Calculated properties

HSE06 hybrid DFT run on CdS in P6_3mc, F_S center, Wyckoff site 2b, x = 1/3, y = 2/3, z = 0.44 finished: transition level above valence band (+1/0) = 2.16 eV, transition level below conduction band (+1/0) = 0.03 eV
r²SCAN with HSE06 band edges run on K2NiF4-type Ca2GeO4 in I4/mmm, interstitial Ge finished: transition level above valence band (+4/+2) = 2.39 eV, transition level below conduction band (+4/+2) = 2.69 eV, transition level above valence band (+2/0) = 3.29 eV, transition level below conduction band (+2/0) = 1.79 eV, transition level above valence band (0/-1) = 3.57 eV, transition level below conduction band (0/-1) = 1.51 eV
r²SCAN with HSE06 band edges run on dolomite-type BaTi(BO3)2, Nb_Ti center (remark: further charges may be stable; The perfect crystal gains by a distortion that a defect or a carrier set off in another calculation, so it is probably unstable at 0 K, and these numbers are for the undistorted form) finished: transition level above valence band (+1/0) = 3.26 eV
r²SCAN with HSE06 band edges run on YWB4 in Pbam, V_W center (remark: further charges may be stable) finished: transition level above valence band (-1/-2) = 0.10 eV, transition level below conduction band (-1/-2) = 0.33 eV